DFT results

[DFT (r2SCAN)] HgAg2GeS4 (Pc): r²SCAN energy gap without spin-orbit interaction = 0.87 eV
[DFT-PBEsol] Cu3Ni3Co (11-20) surface (R3m), 4.9 Å thick film: surface energy σ = 2.43 J/m2
[r2SCAN+rVV10] Ac2Rh2I (P-6m2): distance between nearest rhodium atoms = 2.53 angstrom, distance between the nearest actinium and rhodium atoms = 3.18 angstrom, distance between the nearest actinium and iodine atoms = 3.67 angstrom
[r2SCAN+U] HoY3Fe4Ge8O28 (P1): K0 = 117 GPa
[hybrid DFT (HSE06)] Pd7Sb (Fm-3m) (remark: without LO-TO splitting): maximum zone-center phonon frequency (no LO-TO splitting) = 222 cm-1
[r2SCAN+U] BaCoP2O8 (R-3), calculated at 300 K: median group velocity of heat-carrying phonons along the direction of lowest thermal conductivity = 2.2 km/s, median lifetime of the phonons responsible for heat conduction along the hardest heat-flow direction = 18 ps
[hybrid DFT (HSE06)] Ac3CuAl2O9 (P-3m1): computed Eg = 2.08 eV
[r2SCAN+rVV10] cubic BaSnO3(110) with a rhombohedral KLaTe2(01-12) overlayer: work of separation per unit area = 1.42 J/m2, minimum distance across the interface d_min = 2.24 angstrom, interfacial dipole shift = 1.57 eV
[DFT (r2SCAN)] ZnCuPdMg (F-43m): DOS at the Fermi level = 0.31 per eV per atom
[DFT-PBEsol] AuZr7 (P4/mmm): lowest optical phonon frequency at Γ (imaginary shown as negative) = 43.60 cm-1
[r2SCAN+rVV10] Bi2Cs3Br6Cl3 (P-3m1): electron effective mass = 0.44 m0
[M11-L] Si2PN3 (P21): electron effective mass = 0.60 m0